r2SCAN run on V₂IrB₂ in Pnnm, orthorhombic finished: volume per atom = 10 Å³/atom
r2SCAN run on SrGa₄O₇ in Pmn2₁, orthorhombic finished: E_form = -2.2 eV/atom
r2SCAN run on alpha-Ti in P6₃/mmc, hexagonal finished: axial strain εa (%) at a volume strain of 1% = 0.33, axial strain εc (%) at a volume strain of 1% = 0.33
r²SCAN+rVV10 run on Cu(100) [Fm-3m]/La₂Si₂O₇(001) [P2₁/c] junction (remark: this method failed a lab check: work of separation) finished: ideal work of separation = 0.913 J m-2
r²SCAN+U run on Ti5O8 in Cmcm finished: volume per atom = 12 Å³/atom
r2SCAN run on ErHf₃N₄ in Pm-3m, cubic, neutral vacancy on the N sublattice (V_N), N-rich conditions finished: ΔEf = 3.4 eV
r2SCAN run on Ti5CrRu4 in P4/mmm finished: imaginary part of the interband dielectric function at 3 eV = 29, imaginary part of the interband dielectric function at 5 eV = 13
HSE06 run on Cu2GaTe2Se in Cc finished: computed electronic band gap Eg with SOC included = 0.00 eV
r2SCAN run on Sc₃GaO₆ in Cmc2₁, orthorhombic finished: Raman shift of the strongest line = 463 cm⁻¹, percent area of the most intense Raman band = 9, Raman scattering efficiency S of the strongest mode = 44 ×10⁻⁹ per cm per sr, summed Raman efficiency ΣS_i (all peaks) = 470 ×10⁻⁹ per cm per sr, mean optical dielectric constant = 4.38
r²SCAN+rVV10 run on Ta₂CTe₂ in P-3m1, trigonal finished: mean Bader charge on tantalum atoms = 1.57 e, mean Bader charge on carbon atoms = -2.01 e, mean Bader charge on tellurium atoms = -0.57 e
HSE06 run on Ti₄MoC₄ in I4/m, tetragonal (remark: doubtful: it includes the strain energy of another functional's geometry) finished: E_form = -0.8 eV/atom
r2SCAN run on PdPt3S4 in P42/m finished: volume per atom = 17 Å³/atom
r²SCAN+SOC run on KPrS₂ in R-3m, rhombohedral, free holes finished: Seebeck coefficient at 600 K and a carrier concentration of 1e+18 cm⁻³ = 669 uV/K, Seebeck coefficient at 600 K and a carrier concentration of 1e+19 cm⁻³ = 472 uV/K, Seebeck coefficient at 600 K and a carrier concentration of 1e+20 cm⁻³ = 286 uV/K, Seebeck coefficient at 600 K and a carrier concentration of 1e+21 cm⁻³ = 152 uV/K
r²SCAN, for the best-conducting or the mean polarisation run on B2 CoAl in Pm-3m, cubic (remark: above a zero of ε1 at 1.47 eV that is too damped to count) finished: lowest plasmon energy (best-conducting or mean polarization) = 20.58 eV
r²SCAN+rVV10 run on Y10Ga3Te3 in P-62m finished: E_form = -0.9 eV/atom
r2SCAN run on V₃GaC₂ in P6₃/mmc, hexagonal finished: volume per atom = 11 Å³/atom
r2SCAN run on Ir₂TiSn in I4/mmm, tetragonal, 119Sn Mössbauer spectroscopy finished: δ(Sn) relative to CaSnO₃ or SnO₂ = 1.15 mm/s, quadrupole splitting (QS) at the Sn site = -0.32 mm/s, electric field gradient Vzz at Sn = 3.87 ×10²¹ V/m², asymmetry parameter of the electric field gradient at Sn = 0.00
r2SCAN run on Sr₂ZnSi₃ in Fmmm, orthorhombic finished: spectral reflectance R(λ) at 450 nm = 45 %, spectral reflectance R(λ) at 550 nm = 31 %, spectral reflectance R(λ) at 633 nm = 27 %, spectral reflectance R(λ) at 650 nm = 27 %
r²SCAN+rVV10 run on BaLa4S5 in C2/m finished: compression modulus = 77 GPa
r2SCAN run on Sc₇PS₅ in Cmcm, orthorhombic finished: 3d orbital population per Sc atom (occupied states) = 2.0, EF-referenced center of mass of the occupied Sc 3d partial DOS = -2.94 eV, 3p orbital population per P atom (occupied states) = 4.1, EF-referenced center of mass of the occupied P 3p partial DOS = -3.65 eV, 3p orbital population per S atom (occupied states) = 4.7, EF-referenced center of mass of the occupied S 3p partial DOS = -5.50 eV
r²SCAN+SOC run on Ag₂TiO₃ in C2/c, monoclinic, conduction electrons finished: Seebeck coefficient at 900 K and a carrier concentration of 1e+18 cm⁻³ = -676 uV/K, Seebeck coefficient at 900 K and a carrier concentration of 1e+19 cm⁻³ = -478 uV/K, Seebeck coefficient at 900 K and a carrier concentration of 1e+20 cm⁻³ = -282 uV/K, Seebeck coefficient at 900 K and a carrier concentration of 1e+21 cm⁻³ = -101 uV/K
r2SCAN run on CeAl₄ in I4/mmm, tetragonal finished: magnetic moment = 0.2 Bohr magnetons per atom
r²SCAN+rVV10 run on Cs2PuI6 in Fm-3m finished: volume per atom = 45 Å³/atom
r²SCAN+rVV10 run on amorphous Si78Zr22 oxynitride with 63% N (remark: a learned potential made the glass) finished: mass per unit volume = 3.502 g cm⁻³, elastic modulus (E) = 161.919 GPa, average cation coordination = 4.379, average bond length = 1.840 Å, formation energy relative to the pure elements = -1.825 eV/atom